Q: What does r²SCAN+rVV10 give for monoclinic CsTb5S8 (C2/m) (remark: 4f levels left out)?
A: The formation energy relative to the convex hull is 30 meV/atom and the D_calc is 5.17 g/cm3.

Q: What does r²SCAN+rVV10 give for AgPbUS4 (Imma)?
A: The formation energy relative to the convex hull is 60 meV/atom, the atomisation energy per atom is 4.46 eV atom⁻¹, the D_calc is 6.71 g/cm3 and the formation enthalpy with spin-orbit coupling is -0.922 eV atom⁻¹.

Task: estimate the r²SCAN result for monoclinic Nd(OH)Se (P21/m) (remark: 4f levels left out).
Answer: formation energy relative to the convex hull 0.0 meV/atom and D_calc 5.35 g/cm3

Q: What does r²SCAN give for tetragonal EuB2Se4 (I422)?
A: The formation energy relative to the convex hull is 36 meV/atom, the atomisation energy per atom is 4.32 eV atom⁻¹ and the D_calc is 5.25 g/cm3.

Q: What does r²SCAN give for orthorhombic MoP2O6(P2O7) (P212121)?
A: The formation energy relative to the convex hull is 93 meV/atom, the atomisation energy per atom is 5.18 eV atom⁻¹ and the D_calc is 3.01 g/cm3.

Q: What does r²SCAN+rVV10 give for monoclinic Cs3AcBi2Te6 (C2/m)?
A: The formation energy relative to the convex hull is 10 meV/atom, the atomisation energy per atom is 3.27 eV atom⁻¹, the D_calc is 5.93 g/cm3 and the formation enthalpy with spin-orbit coupling is -1.032 eV atom⁻¹.

Task: estimate the r²SCAN result for BaTeO4 (I41/a).
Answer: formation energy relative to the convex hull 56 meV/atom, atomisation energy per atom 4.50 eV atom⁻¹, D_calc 5.34 g/cm3 and formation enthalpy with spin-orbit coupling -1.882 eV atom⁻¹

Task: estimate the r²SCAN+rVV10 result for Cs2NiCrS4 (Fddd).
Answer: formation energy relative to the convex hull 40 meV/atom, atomisation energy per atom 3.86 eV atom⁻¹ and D_calc 3.85 g/cm3

Task: estimate the r²SCAN+U result for orthorhombic LiScPu2O8 (Cmmm).
Answer: formation energy relative to the convex hull 124 meV/atom and D_calc 7.32 g/cm3

Task: estimate the r²SCAN result for rhombohedral Tl2PuTa3O12 (R-3m).
Answer: formation energy relative to the convex hull 100 meV/atom, atomisation energy per atom 6.16 eV atom⁻¹, D_calc 7.87 g/cm3 and formation enthalpy with spin-orbit coupling -2.543 eV atom⁻¹

Task: estimate the r²SCAN result for InMo4Se8 (F-43m).
Answer: formation energy relative to the convex hull 36 meV/atom, atomisation energy per atom 4.15 eV atom⁻¹ and D_calc 6.69 g/cm3

Task: estimate the r²SCAN result for triclinic SrB4O6F2 (P-1).
Answer: formation energy relative to the convex hull 4 meV/atom, atomisation energy per atom 6.45 eV atom⁻¹ and D_calc 2.77 g/cm3